In5Sr (#191) by mBEEF => formation energy -0.31 eV/atom
IrWTa2 (#225) by r2SCAN => lowest optical phonon at the zone centre (negative if imaginary) 138.8 cm⁻¹
Cd5SeTe4 (#119) by r2SCAN => lattice constant a 4.587 Å, lattice constant c 32.23 Å, density 5.638 g/cm³, mean distance to the nearest neighbour 2.791 Å
Al5Fe2Hf (#139) by r2SCAN => field gradient Vzz (Hf) 0.78 ×10²¹ V/m², field gradient's asymmetry (Hf) 0.00, quadrupole coupling size (Hf) 63.7 MHz, highest NQR line (Hf) 13.7 MHz, field gradient Vzz (Fe) -0.35 ×10²¹ V/m², field gradient's asymmetry (Fe) 0.00